AgBiS2 [R-3m] by GGA-PBE => volume of the conventional unit cell (hexagonal axes) 270.7 Å³, number of atoms in the cell 12
In₃GaTe₂SeS [#8] by HSE06+D3(BJ) => cell volume 472.9 Å³, number of atoms in the cell 16
Ta₂Ni₃Pd₃ [#99] by r²SCAN => volume of the unit cell (8 atoms) 109.2 Å³
Mg₄Ni₅Bi₄ [#160] by r²SCAN => volume of the conventional unit cell (hexagonal axes, Z = 3) 723.5 Å³
Rb₂Hg₃Cl₈ [#12] by r²SCAN+rVV10 => cell volume 808.9 Å³, number of atoms in the cell 26
Sc3N2 [R-3m] by HISS => volume of the conventional unit cell (hexagonal axes, 15 atoms) 211.7 Å³
Ra₂CaBr₆ [#189] by r²SCAN+rVV10 => conventional cell volume 290.0 Å³, number of atoms in the cell 9, volume per atom 32.22 Å³
GeBiTe₃ [#148] by rev-vdW-DF2 => volume of the unit cell (hexagonal axes) 1008 Å³, number of atoms in the cell 30
ZrAl₂Si [#139] by MS1 => cell volume V 134.4 Å³, number of formula units Z 2
cadmium germanium diarsenide [#38] by SevenNet-l3i5 (machine-learned potential) => unit cell volume (32 atoms) 863.5 Å³, volume per atom 26.98 Å³
SnGeSSe [R3m] by GGA-PBEsol => unit-cell volume (hexagonal axes) 273.1 Å³, number of formula units Z 3
In₄AlP₄As [#160] by PET-OMAD-S (machine-learned potential) => unit cell volume (hexagonal axes) 746.7 Å³, number of formula units Z 3
HfTi6Sn4 [R-3m] by PET-OMat-S (machine-learned potential) => volume of the conventional unit cell (hexagonal axes) 636.4 Å³, number of formula units Z 3
TiVGe [P-62m] by GGA-PBEsol => unit cell volume (9 atoms) 132.6 Å³
Hf₂TiO₅ [#14] by r²SCAN+U => cell volume (32 atoms) 357.1 Å³, volume per atom 11.16 Å³
Ta₂CoAl₄ [#8] by PET-OMat-S (machine-learned potential) => unit cell volume (14 atoms) 216.0 Å³
Ni₄GeSi₃ [#99] by HSE => unit-cell volume 93.63 Å³, number of formula units Z 1, volume per atom 11.70 Å³
La₂TaNbS₈ [#5] by MS1 => unit-cell volume 570.7 Å³, number of atoms in the cell 24
Ta₄NiSi [#124] by r²SCAN+rVV10 => volume of the conventional unit cell 187.7 Å³, number of atoms in the cell 12
FeTi₅O₁₂ [#22] by r²SCAN+U => unit cell volume (Z = 4) 820.8 Å³
Re₂Si₃ [#139] by vdW-DF-cx => conventional cell volume (10 atoms) 130.5 Å³, volume per atom 13.05 Å³
Mg3CdGe4O8 [Pm] by MACE-MPA-0 (machine-learned potential) => volume of the unit cell 242.7 Å³, number of formula units Z 1
InGa₄As₅ [#82] by GGA-PBEsol => unit cell volume 473.2 Å³, number of atoms in the cell 20
Ca₃STe₂ [#164] by M06-SX => cell volume 176.9 Å³, number of formula units Z 1, volume per atom 29.48 Å³